1. Ca2TiO4 (I4/mmm): r2SCAN+rVV10 E_surf of the energetically most favourable (001) termination 1.246 J/m²